Compound  Space group  Method  Result
ZnSn5O6  Cm  MACE-MPA-0 (machine-learned potential)  conventional cell volume (Z = 2) 464.5 Å³
Ga3IrSe3  Pmn21  r2SCAN+rVV10  conventional cell volume 285.9 Å³; number of atoms in the cell 14
LiC  Immm  PBE  conventional cell volume 94.10 Å³; number of atoms in the cell 8
Rb3Tl2AgO2S  P-4m2  MACE-MPA-0 (machine-learned potential)  conventional cell volume 279.7 Å³; number of atoms in the cell 9